{"formula": "ScZrRuCo", "sg": "P4mm", "xc": "HSE06", "elastic Debye temperature [K]": 430.2}
{"formula": "BaCaO2", "sg": "P63/mmc", "xc": "N12", "elastic Debye temperature [K]": 391.0}
{"formula": "Ta2CSi", "sg": "Pmn21", "xc": "PBEsol", "elastic Debye temperature [K]": 407.3}
{"formula": "RbAuTeSe2", "sg": "C2/c", "xc": "r2SCAN", "elastic Debye temperature [K]": 96.44}
{"formula": "Hf3Pt2Ag3", "sg": "P-62m", "xc": "PBEsol", "elastic Debye temperature [K]": 251.9}
{"formula": "SrMg5P4", "sg": "P-3m1", "xc": "SG4", "elastic Debye temperature [K]": 440.0}
{"formula": "Ba2SeH2", "sg": "P-3m1", "xc": "LDA", "elastic Debye temperature [K]": 231.2}
{"formula": "HgPb2I3Cl", "sg": "Cm", "xc": "MACE-MPA-0 (machine-learned potential)", "elastic Debye temperature [K]": 69.64}